DFT results

F-43m InAs(110) on P-43n Ag3PO4(110) / r²SCAN+rVV10 / ideal work of separation 0.998 J/m² / closest atomic contact across the interface 2.16 Å / dipole-induced potential shift at the interface -0.454 eV
Pd(100) on CaZrO<sub>3</sub>(010) / r²SCAN+rVV10 (remark: this method failed a lab check: work of separation) / ideal work of separation 1.69 J/m²
Ir(111) on VH<sub>2</sub>(111) / r²SCAN+rVV10 / ideal work of separation 3.38 J/m² / closest atomic contact across the interface 1.74 Å / V<sub>CPD</sub> 1.10 eV
CuAu(101) on TeO2(100) (paratellurite structure) / r²SCAN+rVV10 (remark: this method failed a lab check: a work of adhesion's change between two substrates) / ideal work of separation 0.39 J/m² / work of adhesion (limited to the metal's work of cohesion) 0.39 J/m² / contact angle θ 136 deg
LiF(100) on BiOBr(001) / r²SCAN+rVV10 / ideal work of separation 0.225 J/m² / closest atomic contact across the interface 2.99 Å / dipole-induced potential shift at the interface -0.365 eV
Nb<sub>2</sub>Se(100) on Rb<sub>2</sub>P<sub>3</sub>(001) / r²SCAN+rVV10 (remark: this method failed a lab check: work of separation) / ideal work of separation 0.321 J/m²
KCl(110) on TmNiSb(110), fit 2 / r²SCAN+rVV10 / ideal work of separation 1.00 J/m² / closest atomic contact across the interface 2.70 Å / dipole-induced potential shift at the interface -2.37 eV
IrO<sub>2</sub>(110) on SnO<sub>2</sub>(100) / r²SCAN+rVV10 (remark: this method failed a lab check: work of separation) / ideal work of separation 0.90 J/m²
SrO(100) on GaAs(100) / r²SCAN+rVV10 / ideal work of separation 0.828 J/m² / closest atomic contact across the interface 1.93 Å / dipole-induced potential shift at the interface -2.83 eV
InGaP<sub>2</sub>(100) [zincblende (110)] on SrSnO<sub>3</sub>(001) / r²SCAN+rVV10 / ideal work of separation 1.60 J/m² / closest atomic contact across the interface 1.61 Å / dipole-induced potential shift at the interface 0.42 eV
Al(111) on Ta<sub>2</sub>O<sub>5</sub>(100) / r²SCAN+rVV10 (remark: this method failed a lab check: work of separation) / ideal work of separation 1.12 J/m²
SnO<sub>2</sub>(100) on Ca<sub>2</sub>SnO<sub>4</sub>(101), fit 2 / r²SCAN+rVV10 / ideal work of separation 1.39 J/m² / closest atomic contact across the interface 2.06 Å / dipole-induced potential shift at the interface 2.14 eV
Al(110) on Bi<sub>2</sub>O<sub>2</sub>S(021) / r²SCAN+rVV10 (remark: this method failed a lab check: work of separation) / ideal work of separation 1.15 J/m²
cubic TaN(100) on BiOCl(001) / r²SCAN+rVV10 (remark: this method failed a lab check: work of separation) / ideal work of separation 0.592 J/m²
La<sub>2</sub>Si<sub>2</sub>O<sub>7</sub>(011) on WS<sub>2</sub>(0001) / r²SCAN+rVV10 / ideal work of separation 0.339 J/m² / closest atomic contact across the interface 3.11 Å / dipole-induced potential shift at the interface -0.463 eV
PtCoO<sub>2</sub>(0001) on FeNi<sub>3</sub>(111) / r²SCAN+rVV10 / ideal work of separation 5.71 J/m² / closest atomic contact across the interface 2.36 Å
Pt(111) on Ta<sub>2</sub>N(11-2-1) / r²SCAN+rVV10 / ideal work of separation 5.36 J/m² / closest atomic contact across the interface 2.52 Å / V<sub>CPD</sub> 1.49 eV
Li<sub>3</sub>Sb(111) on hexagonal BN(0001) / r²SCAN+rVV10 / ideal work of separation 0.30 J/m² / closest atomic contact across the interface 2.50 Å / dipole-induced potential shift at the interface 0.74 eV
Fm-3m AcH2(111) on Fm-3m TiN(100) / r²SCAN+rVV10 / ideal work of separation 1.13 J/m² / closest atomic contact across the interface 1.91 Å / V<sub>CPD</sub> -0.472 eV
R32 Ni3S2(01-12) on P63mc InN(11-20) / r²SCAN+rVV10 (remark: this method failed a lab check: work of separation) / ideal work of separation 1.53 J/m²
Cr(110) coating on β-silicon nitride-type Si<sub>3</sub>N<sub>4</sub>(10−10) / r²SCAN+rVV10 (remark: this method failed its lab check) / ideal work of separation 3.32 J/m² / work of adhesion (limited to the metal's work of cohesion) 3.32 J/m² / contact angle θ 87 deg
FePt(001) on Li<sub>3</sub>TaO<sub>4</sub>(001) / r²SCAN+rVV10 (remark: this method failed a lab check: work of separation) / ideal work of separation 1.36 J/m²
BiFeO<sub>3</sub>(11-20) on ThO<sub>2</sub>(110) / r²SCAN+rVV10 / ideal work of separation 1.75 J/m² / closest atomic contact across the interface 2.18 Å / dipole-induced potential shift at the interface 1.46 eV
Pnma IrGe(001) on Cmcm ZrGe2(010) / r²SCAN+rVV10 / ideal work of separation 2.92 J/m² / closest atomic contact across the interface 2.51 Å / V<sub>CPD</sub> 1.00 eV